Computed values

compound & space group & system & method & remark & net magnetization [Bohr magnetons per atom] & observed \\
\hline
CuSc6Sb2 & P-62m & - & r²SCAN & - & 0.59 & - \\
Ni2AuCu & P4mm & (110) surface, 3.8 Å film & BEEF-vdW & doubtful & 0.26 & - \\
PuPaRb2O6 & P4/mmm & - & r²SCAN & - & 0.00 & - \\
U3CeNa3Se8 & R-3m & - & r2SCAN+rVV10 & - & 0.60 & - \\
WTa2 & I4/mmm & - & r2SCAN+rVV10 & - & 0.00 & - \\
FeBiO3 & Pm & - & HSE06 & - & 0.00 & FeBiO3 (perovskite): saturation moment per atom = 0.01 μB (in a saturating field, 5 K, weak ferromagnetism of canted antiferromagnet, epitaxial film, SQUID magnetometry) \\
Rb2PaNpTe4 & P2/m & - & r2SCAN+rVV10 & - & 0.75 & - \\
Ga2Ni5Sb & I4/mmm & - & r²SCAN & - & 0.05 & - \\